DFT results

Se$_6$O$_{11}$F$_2$ (C2) was studied in the Bethe-Salpeter equation (on r²SCAN's bands), where its Bethe-Salpeter binding energy E$_b$ of the first singlet exciton equals 1.463 eV, its energy offset ΔE of the lowest optically bright exciton from the lowest singlet state equals 0.000 meV, its splitting between the lowest singlet and the first non-dark singlet equals 0.000 meV and its singlet–triplet exchange splitting of the lowest exciton equals 638.1 meV. Within the Bethe-Salpeter equation (on r²SCAN's bands), Na$_2$B$_{14}$P$_2$O$_5$N$_{14}$H$_2$ (P$\bar{1}$) is found to have a Bethe-Salpeter binding energy E$_b$ of the first singlet exciton of 0.928 eV, an energy offset ΔE of the lowest optically bright exciton from the lowest singlet state of 0.000 meV, a splitting between the lowest singlet and the first non-dark singlet of 0.000 meV, a total oscillator strength of the first bright excitonic transition of 7.18 per nm³, an oscillator strength f of the lowest-energy bright exciton, maximized over light polarization of 21.5 per nm³ and a singlet–triplet exchange splitting of the lowest exciton of 111.3 meV. Within the Bethe-Salpeter equation (on r²SCAN's bands), BaTe$_2$O$_6$ (Cmcm) (gap: G0W0) is found to have a Bethe-Salpeter binding energy E$_b$ of the first singlet exciton of 0.512 eV, an energy offset ΔE of the lowest optically bright exciton from the lowest singlet state of 6 meV, a splitting between the lowest singlet and the first non-dark singlet of 6 meV, a total oscillator strength of the first bright excitonic transition of 0.72 per nm³, an oscillator strength f of the lowest-energy bright exciton, maximized over light polarization of 2.1 per nm³ and a singlet–triplet exchange splitting of the lowest exciton of 121.0 meV. Within the Bethe-Salpeter equation (on r²SCAN's bands), Y$_3$InO$_6$ (Ia$\bar{3}$) (gap: G0W0) is found to have a Bethe-Salpeter binding energy E$_b$ of the first singlet exciton of 0.337 eV, an energy offset ΔE of the lowest optically bright exciton from the lowest singlet state of 0.000 meV, a splitting between the lowest singlet and the first non-dark singlet of 0.000 meV, a total oscillator strength of the first bright excitonic transition of 0.487 per nm³, an oscillator strength f of the lowest-energy bright exciton, maximized over light polarization of 0.5 per nm³ and a singlet–triplet exchange splitting of the lowest exciton of 16.1 meV. Within the Bethe-Salpeter equation (on r²SCAN's bands), SbOF$_2$ (P$\bar{1}$) is found to have a Bethe-Salpeter binding energy E$_b$ of the first singlet exciton of 0.496 eV, a singlet–triplet exchange splitting of the lowest exciton of 326.3 meV, an oscillator strength f of the lowest-energy bright exciton, maximized over light polarization of 4.9 per nm³, a total oscillator strength of the first bright excitonic transition of 1.62 per nm³, a splitting between the lowest singlet and the first non-dark singlet of 0.000 meV and an energy offset ΔE of the lowest optically bright exciton from the lowest singlet state of 0.000 meV. HfGeBr$_4$Cl$_2$ (P1) (gap: HSE06) was studied in the Bethe-Salpeter equation (on r²SCAN's bands), where its Bethe-Salpeter binding energy E$_b$ of the first singlet exciton equals 1.034 eV, its energy offset ΔE of the lowest optically bright exciton from the lowest singlet state equals 0.000 meV, its splitting between the lowest singlet and the first non-dark singlet equals 0.000 meV, its total oscillator strength of the first bright excitonic transition equals 2.74 per nm³, its oscillator strength f of the lowest-energy bright exciton, maximized over light polarization equals 8.2 per nm³ and its singlet–triplet exchange splitting of the lowest exciton equals 204.2 meV. Cs$_2$Na$_3$InO$_4$ (P2$_1$/c) was studied in the Bethe-Salpeter equation (on r²SCAN's bands), where its Bethe-Salpeter binding energy E$_b$ of the first singlet exciton equals 0.579 eV, its singlet–triplet exchange splitting of the lowest exciton equals 281.7 meV, its oscillator strength f of the lowest-energy bright exciton, maximized over light polarization equals 1.7 per nm³, its total oscillator strength of the first bright excitonic transition equals 0.57 per nm³, its splitting between the lowest singlet and the first non-dark singlet equals 0.000 meV and its splitting between the lowest singlet exciton and the first bright exciton equals 0.000 meV.